DFT results

CrVTeBr3 in Pm / r2SCAN+U+rVV10 / unit-cell volume (6 atoms) 160.2 Å³ / volume per atom 26.70 Å³